Computed values

Compound, Symmetry, Case, Method, Result
yellow-phase caesium tin iodide, "Pnma, orthorhombic", -, HSE06, calculated direct gap Eg^dir 2.76 eV
ordered Si₀.₅Ge₀.₅, "P6̄m2, hexagonal", -1.2% biaxial strain in the (10-10) plane, SevenNet-l3i5 (machine-learned potential), cell volume per atom 22 Å³/atom